{"formula": "FeAuO4", "sg": "I41md", "xc": "r2SCAN+U", "S_vib(50 K) [J/(mol K)]": 4.8, "S_vib(100 K) [J/(mol K)]": 24.0, "S_vib(200 K) [J/(mol K)]": 69.0, "S_vib(298 K) [J/(mol K)]": 109.2, "S_vib(600 K) [J/(mol K)]": 197.4, "S_vib(1000 K) [J/(mol K)]": 270.0}
{"formula": "Ca2MnO3", "sg": "Immm", "xc": "r2SCAN+U", "S_vib(50 K) [J/(mol K)]": 5.4, "S_vib(100 K) [J/(mol K)]": 27.0, "S_vib(200 K) [J/(mol K)]": 82.8, "S_vib(298 K) [J/(mol K)]": 129.6, "S_vib(600 K) [J/(mol K)]": 225.0, "S_vib(1000 K) [J/(mol K)]": 299.4}
{"formula": "CaMnSn", "sg": "P4/nmm", "xc": "DFT (r2SCAN)", "S_vib(50 K) [J/(mol K)]": 12.3, "S_vib(100 K) [J/(mol K)]": 39.9, "S_vib(200 K) [J/(mol K)]": 83.1, "S_vib(298 K) [J/(mol K)]": 111.0, "S_vib(600 K) [J/(mol K)]": 162.3, "S_vib(1000 K) [J/(mol K)]": 200.1}
{"formula": "CaGd2O4", "sg": "Pnma", "xc": "DFT (r2SCAN)", "S_vib(50 K) [J/(mol K)]": 13.3, "S_vib(100 K) [J/(mol K)]": 47.6, "S_vib(200 K) [J/(mol K)]": 116.2, "S_vib(298 K) [J/(mol K)]": 171.5, "S_vib(600 K) [J/(mol K)]": 282.8, "S_vib(1000 K) [J/(mol K)]": 369.6}